Calculated properties

formula	space group	theory	remark	result
SrBi12Sc10ZrO36	P1	r2SCAN meta-GGA	-	cell volume (Z = 1) 840.6 Å³
PtAu	P4/mmm	r2SCAN meta-GGA	-	cell volume 32.65 Å³; number of atoms in the cell 2
GaPtHf4	#97	DFT (PBEsol)	-	cell volume 229.7 Å³; number of atoms in the cell 12
CaBa2SiO5	#111	TM	-	cell volume 149.6 Å³; number of formula units Z 1; volume per atom 16.62 Å³
Sr5BaAs3	#8	r2SCAN meta-GGA	-	cell volume (18 atoms) 803.0 Å³
Pd2Ru2SbAs	#115	DFT (PBEsol)	-	cell volume 101.2 Å³; number of atoms in the cell 6; volume per atom 16.87 Å³
PtZr2H2	#139	DFT (PBEsol)	-	cell volume (10 atoms) 126.6 Å³; volume per atom 12.66 Å³
InKS	#11	PBEsol+D3(BJ)	doubtful: it relaxed to a cell whose proportions differ from the given one's by over 8%	cell volume (6 atoms) 157.1 Å³
chalcopyrite copper aluminium diselenide	#122	DFT-LDA	-	cell volume (16 atoms) 333.8 Å³; volume per atom 20.86 Å³
FeAcNaH6	#156	PET-OMat-S (machine-learned potential)	-	cell volume (Z = 1) 94.86 Å³
GaMg2Li	#225	PET-MAD-S 1.6 (machine-learned potential)	-	cell volume 288.3 Å³; number of atoms in the cell 16
Ta2Ru3	I4/mmm	PET-MAD-S 1.6 (machine-learned potential)	-	cell volume (10 atoms) 156.8 Å³
In2AlNAs2	P3m1	HSE06 hybrid DFT	-	cell volume (6 atoms) 130.6 Å³
Sc4Y3N7	#8	PET-OMAD-S (machine-learned potential)	-	cell volume (Z = 2) 350.5 Å³
SrZnAsCl	R-3m	r2SCAN+rVV10	-	cell volume (hexagonal axes, Z = 6) 601.2 Å³
HgMgSeTe	#160	MACE-MPA-0 (machine-learned potential)	-	cell volume (hexagonal axes, 12 atoms) 387.6 Å³